First-principles data

When chalcopyrite BeSnAs2 is calculated with at 0 K, r2SCAN+rVV10, the largest component of the clamped Pockels tensor is 1.37 pm/V, the max. n³r^S is 54.7 pm/V and the maximum clamped electro-optic figure of merit n³r/ε (ε along the field) is 4.19 pm/V.
We ran at 0 K, r2SCAN+rVV10 on titanium(IV) pyrophosphate (space group Fdd2, no. 43) and found that its largest component of the clamped Pockels tensor is 6.65 pm/V, its max. n³r^S is 33.7 pm/V and its maximum clamped electro-optic figure of merit n³r/ε (ε along the field) is 5.97 pm/V.
We ran at 0 K, r2SCAN on Ag2AsS3 (space group Cm, no. 8) and found that its largest component of the clamped Pockels tensor is 7.04 pm/V, its max. n³r^S is 152.9 pm/V and its maximum clamped electro-optic figure of merit n³r/ε (ε along the field) is 11.47 pm/V.